DFT results

- ZnHfTeO6 (P-31c): r2SCANh conventional cell volume (Z = 2) 203.4 Å³